Calculated properties

r2SCAN+D4 predicts that PoSe4Te (#10) has a unit cell volume of 344.9 Å³, a number of atoms in the cell of 12 and a volume per atom of 28.74 Å³.